Calculated properties

According to r2SCAN, InCo2Y4Ge4 [C2/m, #12] has an elastic constant (C44) of 79.1 GPa, an elastic constant (C55) of 50.8 GPa, an elastic constant (C66) of 69.4 GPa, an elastic constant (C15) of -12.5 GPa, an elastic constant (C25) of 10.4 GPa and an elastic constant (C35) of 3.6 GPa.

According to r2SCAN, LaNi2In [Pmma] has a highest mode slope of 4.4 cm-1/GPa, a highest mode Gruneisen parameter of 1.54, a least Gruneisen parameter of modes from 50 cm-1 of 0.7 and a bulk modulus of 81 GPa.

According to r2SCAN, Zr3IrC [Cmcm] has an elastic constant (C44) of 50.5 GPa, an elastic constant (C55) of 84.9 GPa and an elastic constant (C66) of 99.4 GPa.

According to r2SCAN, ordered Sr0.5Ca0.5Zn2 [F-43m, #216] has a colour CIELAB (L*) of 87, a colour CIELAB (a*) of 6, a colour CIELAB (b*) of 2 and a colour CIELAB (C*) of 6.

According to r2SCAN+rVV10, AuSbSe3 [C2/m, #12] has a mean Bader basin volume (Au) of 22.1 Å³, a mean Bader basin volume (Sb) of 21.8 Å³ and a mean Bader basin volume (Se) of 30.2 Å³.

At the r2SCAN level, lithium tetrafluoroaluminate [P21/c, #14] shows a mean electron mass of 0.62 electron masses.

According to HSE06, ReMg7P4N12 [P1, #1] (close dopant pair) has a calculated widest gap near the Fermi level of 1.353 eV, a calculated gap between filled and empty levels of 1.353 eV and an interaction energy of the pair (negative for attraction) of -1.379 eV.

At the r2SCAN level, ordered MgIn1.5Ga0.5 [Pmm2, #25] (remark: elastically unstable) shows a density of 5.57 g/cm³.

At the PBEsol+DMFT level, L12 GaFe3 [Pm-3m, #221] (ε_biax = +2% in the (001) plane) shows a largest lasting moment of a d shell in the paramagnet of 1.999 μB and a largest instantaneous moment of a d shell of 2.433 μB.

At the HSE06 level, ordered NaAgGa0.25Al1.75O4 [P1, #1] shows a calculated band gap with spin-orbit coupling of 3.13 eV.

According to r2SCAN+rVV10, F-43m BN(110) on monolayer SnS2 (remark: this method missed its lab check) has a static permittivity of the film's bulk crystal along the normal of 6.94 and an electronic permittivity of the film's bulk crystal along the normal of 4.47.

According to r2SCAN, Al3SrGe [I4mm, #107] has a states at the Fermi level of 0.49 per eV per atom.

At the rSCAN level, InRu2Hf [Fm-3m, #225] shows a density of states within about 0.2 eV of the Fermi level of 0.972 states/eV per atom and a mean Fermi velocity of 3.062 10⁵ m/s.

According to r2SCAN, BaSeBr [Immm, #71] (-3% [010] uniaxial strain) has a lowest optical phonon at the zone centre (negative if imaginary) of 44.46 cm⁻¹, a mean electronic relative permittivity of 3.667 and a long-wavelength refractive index (mean over directions) of 1.915.

At the r2SCAN level, Ga2ScY [Cmcm, #63] shows a bulk modulus of 75 GPa.

According to r2SCAN, PtRuNiNb [Pmmm, #47] has a magnetisation of 0.15 T and a spin polarisation at Fermi level of -45 %.